First-principles data

Li4OBr2 (I4/mmm) by GGA-PBEsol (remark: without LO-TO splitting) → maximum zone-center phonon frequency (no LO-TO splitting) 512 cm^-1
K2MgTiTe4 (I-42m) by GGA-PBEsol (remark: without LO-TO splitting) → maximum zone-center phonon frequency (no LO-TO splitting) 283 cm^-1